Simulation summary

- (010) Gd2Si2O7 surface [P-1], O (out of 3 O) termination above O, 2 O (out of 3 O) and Si, from the bulk band edges: hybrid DFT (HSE06) E_vac − E_CBM 1.89 eV
- (001) RbMnCl3·2H2O surface [P-1], H termination above Cl, from the bulk band edges: hybrid DFT (HSE06) E_vac − E_CBM 0.85 eV
- (0001) Sr2H3I surface [P-3m1], a half-occupied layer of I termination above Sr, from the bulk band edges: hybrid DFT (HSE06) E_vac − E_CBM 2.25 eV
- (010) Sc4BBrCl4 surface [C2/m], t_film = 3.6 Å: DFT (PBEsol) E_vac − E_CBM 2.84 eV
- chalcopyrite CuAlS2 [I-42d], (110) surface, ending in CuAlS2 over CuAlS2, from the bulk band edges: hybrid DFT (HSE06) E_vac − E_CBM 3.19 eV
- (110) VIrGe surface [F-43m], VIrGe termination above VIrGe, from the bulk band edges: hybrid DFT (HSE06) E_vac − E_CBM 3.52 eV
- (011) LaYO3 surface [Ibca], LaO termination above O, from the bulk band edges: hybrid DFT (HSE06) E_vac − E_CBM 0.04 eV
- (01-12) La4Ti3O12 surface [R-3], O termination above Ti, from the bulk band edges: DFT (r2SCAN) E_vac − E_CBM 2.85 eV